{"formula": "LiNiN", "sg": "No. 26", "xc": "r2SCAN meta-GGA", "Pugh's ratio B/G": 2.00, "longitudinal sound velocity v_L [km/s]": 5.66, "transverse wave speed c_T [km/s]": 3.10, "v_m [km/s]": 3.46, "Debye temperature [K]": 441, "minimum lattice thermal conductivity κ_min [W m-1 K-1]": 1.2}